AlY4SeS2 [P2/m, No. 10] was studied in r2SCAN meta-GGA, where its resistivity times mean free path along worst axis equals 28.9 ×10⁻¹⁶ Ω m².
Sr2NiPt3Sb4 [P-4m2] was studied in r2SCAN meta-GGA, where its resistivity times mean free path along worst axis equals 36.0 ×10⁻¹⁶ Ω m².
Within r2SCAN meta-GGA, Zn5AuCu4 [P4/mmm, No. 123] is found to have a resistivity times mean free path along worst axis of 10.7 ×10⁻¹⁶ Ω m².
Within r2SCAN meta-GGA, Zn3Pt12W [P4/mmm, No. 123] is found to have a resistivity times mean free path along worst axis of 24.1 ×10⁻¹⁶ Ω m².
Au6TiMg5 [Immm, No. 71] was studied in r2SCAN meta-GGA, where its resistivity times mean free path along worst axis equals 21.2 ×10⁻¹⁶ Ω m² and its spin polarisation of current equals -16 %.
FeB4 [P6_3/mmc, No. 194] was studied in r2SCAN meta-GGA, where its resistivity times mean free path along worst axis equals 13.7 ×10⁻¹⁶ Ω m² and its spin polarisation of current equals -6 %.
Au5Ag3Sr4 [Pm, No. 6] was studied in r2SCAN meta-GGA, where its resistivity times mean free path along worst axis equals 27.8 ×10⁻¹⁶ Ω m².
Ga4Au2Sc3 [C2/m, No. 12] was studied in r2SCAN meta-GGA, where its resistivity times mean free path along worst axis equals 32.1 ×10⁻¹⁶ Ω m².